Calculations on TaNiB (Cmcm) with r2SCAN yield a mean atoms-in-molecules (AIM) basin volume for Ta of 12.0 Å3, a mean atoms-in-molecules (AIM) basin volume for Ni of 12.3 Å3 and a mean atoms-in-molecules (AIM) basin volume for B of 8.7 Å3.

Calculations on Ba<sub>2</sub>RhAg (P2<sub>1</sub>/m) with r2SCAN yield a mean atoms-in-molecules (AIM) basin volume for Ba of 30.4 Å3, a mean atoms-in-molecules (AIM) basin volume for Rh of 33.2 Å3 and a mean atoms-in-molecules (AIM) basin volume for Ag of 31.9 Å3.

With r2SCAN+U, we obtain for tetragonal spinel zinc manganite a mean atoms-in-molecules (AIM) basin volume for Zn of 10.8 Å3, a mean atoms-in-molecules (AIM) basin volume for Mn of 7.9 Å3 and a mean atoms-in-molecules (AIM) basin volume for O of 12.3 Å3.

With r2SCAN, we obtain for K<sub>3</sub>LaF<sub>7</sub> (Cm) a mean atoms-in-molecules (AIM) basin volume for K of 19.6 Å3, a mean atoms-in-molecules (AIM) basin volume for La of 19.0 Å3 and a mean atoms-in-molecules (AIM) basin volume for F of 17.4 Å3.

Calculations on Sc2MnAl (P4/mmm) with r2SCAN yield a mean atoms-in-molecules (AIM) basin volume for Sc of 12.7 Å3, a mean atoms-in-molecules (AIM) basin volume for Mn of 25.2 Å3 and a mean atoms-in-molecules (AIM) basin volume for Al of 26.8 Å3.

Calculations on EuCuGa<sub>2</sub> (Cmcm) with r2SCAN yield a mean atoms-in-molecules (AIM) basin volume for Eu of 20.8 Å3, a mean atoms-in-molecules (AIM) basin volume for Cu of 16.3 Å3 and a mean atoms-in-molecules (AIM) basin volume for Ga of 20.7 Å3.

Calculations on Sc<sub>5</sub>SiSe<sub>5</sub> (C2/m) with r2SCAN yield a mean atoms-in-molecules (AIM) basin volume for Sc of 11.1 Å3, a mean atoms-in-molecules (AIM) basin volume for Si of 30.2 Å3 and a mean atoms-in-molecules (AIM) basin volume for Se of 31.3 Å3.

With r2SCAN+rVV10, we obtain for Na6HgTe4 (Imm2) a mean atoms-in-molecules (AIM) basin volume for Na of 10.8 Å3, a mean atoms-in-molecules (AIM) basin volume for Hg of 31.3 Å3 and a mean atoms-in-molecules (AIM) basin volume for Te of 58.0 Å3.

Calculations on Fr<sub>2</sub>SrNb<sub>2</sub>O<sub>7</sub> (C2/m) with r2SCAN yield a mean atoms-in-molecules (AIM) basin volume for Fr of 36.3 Å3, a mean atoms-in-molecules (AIM) basin volume for Sr of 16.0 Å3, a mean atoms-in-molecules (AIM) basin volume for Nb of 9.0 Å3 and a mean atoms-in-molecules (AIM) basin volume for O of 14.0 Å3.

With r2SCAN+rVV10, we obtain for Tl<sub>3</sub>AtF<sub>2</sub> (P2<sub>1</sub>/m) a mean atoms-in-molecules (AIM) basin volume for Tl of 29.4 Å3, a mean atoms-in-molecules (AIM) basin volume for At of 48.9 Å3 and a mean atoms-in-molecules (AIM) basin volume for F of 14.7 Å3.

Calculations on Fe<sub>2</sub>V<sub>4</sub>O<sub>13</sub> (iron tetrapolyvanadate) (P2<sub>1</sub>/c) with r2SCAN+U yield a mean atoms-in-molecules (AIM) basin volume for Fe of 7.5 Å3, a mean atoms-in-molecules (AIM) basin volume for V of 7.7 Å3 and a mean atoms-in-molecules (AIM) basin volume for O of 16.5 Å3.

Calculations on C<sub>2</sub>H<sub>3</sub>KN<sub>10</sub>O<sub>3</sub> (P2<sub>1</sub>/c) with r2SCAN+rVV10 yield a mean atoms-in-molecules (AIM) basin volume for K of 19.6 Å3, a mean atoms-in-molecules (AIM) basin volume for C of 5.1 Å3, a mean atoms-in-molecules (AIM) basin volume for O of 17.0 Å3, a mean atoms-in-molecules (AIM) basin volume for N of 11.8 Å3 and a mean atoms-in-molecules (AIM) basin volume for H of 2.0 Å3.